Computed values

ZnRh4Sc3 (space group R-3m), (01-18) face by r²SCAN -> vacuum work function 4.06 eV
Bi2Tl (space group P6/mmm), (10-10) face, Bi termination above Bi by r²SCAN+rVV10 -> vacuum work function 4.26 eV
Ru2Si (space group C2/m), (100) face, Ru termination above Si by r²SCAN -> vacuum work function 4.68 eV
NiCoY (space group Imma), (211) face by r²SCAN -> vacuum work function 3.38 eV
Hf3InN2 (space group P6_3/mmc), (10-10) face by r²SCAN -> vacuum work function 3.42 eV
SnPb2Au (space group I-42m), (001) face by r²SCAN+rVV10 -> vacuum work function 3.95 eV
AlCuY (space group P-62m), (11-21) face, Al termination above Cu by r²SCAN -> vacuum work function 4.04 eV
nickelskutterudite (NiAs3) (space group Im-3), (100) surface, no spin by r²SCAN -> vacuum work function 4.78 eV
AlB2-type ytterbium diboride, (0001) face, 2 B termination above Yb by r²SCAN -> vacuum work function 5.66 eV
SnPdAs (space group P2_1/c), (011) face by r²SCAN -> vacuum work function 4.37 eV
AgPdSrBa (space group F-43m), (110) face, 8.1 Å film by GGA-PBEsol -> vacuum work function 2.50 eV
ZrUCsTe5 (space group Pmma), (001) face, Te termination above Cs by r²SCAN+rVV10 -> vacuum work function 4.36 eV
Ni31Si12 (space group P321), (10-11) surface, ending in Ni over NiSi by r²SCAN -> vacuum work function 4.66 eV
EuSi6 (space group Cmcm), (110) face, 2 Si termination above Eu by r²SCAN -> vacuum work function 3.81 eV
In2Se2S (space group I4_1md), (101) face, half a layer of In termination above S by r²SCAN+rVV10 -> vacuum work function 5.36 eV
Y4C2Te (space group R-3m), (11-20) surface, 7.4 Å film by GGA-PBEsol -> vacuum work function 2.93 eV